- a-Hf–O (33.3 at.% Hf and 66.7 at.% O), Tl replacing Hf: HSE06 (remark: this method failed its lab check; a learned potential made the glass; the carrier often lies away from the defect) std. dev. of the 0/-1 charge transition level (above VBM, over sites) 0.35 eV
- LiYRuH<sub>6</sub> (F-43m): r2SCAN number of 4d electrons per yttrium atom in filled states 1.8, centroid of the occupied Y 4d PDOS (E<sub>VBM</sub> = 0) -2.03 eV, number of 4d electrons per ruthenium atom in filled states 7.5, centroid of the occupied Ru 4d PDOS (E<sub>VBM</sub> = 0) -0.98 eV, number of 1s electrons per hydrogen atom in filled states 1.2, centroid of the occupied H 1s PDOS (E<sub>VBM</sub> = 0) -2.79 eV